Calculated properties

With r²SCAN, we obtain for Ti$_{3}$Pt$_{2}$In$_{3}$ (space group #189) a sizes of spin moments (with spin-orbit coupling, Ti) of 0.49 μB and a net spin moment (with spin-orbit coupling) of 0.48 μB per formula unit.
Calculations on Zr2Co2Sn (space group Cmmm) with r²SCAN yield a sizes of spin moments (with spin-orbit coupling, Co) of 1.22 μB.
Calculations on MnCoIrAl (space group #216) with r²SCAN yield a sizes of spin moments (with spin-orbit coupling, Mn) of 3.54 μB and a sizes of spin moments (with spin-orbit coupling, Co) of 1.45 μB.
Calculations on Li$_{4}$HfVO$_{6}$ (space group #5) with r²SCAN+U yield a sizes of spin moments (with spin-orbit coupling, V) of 0.78 μB.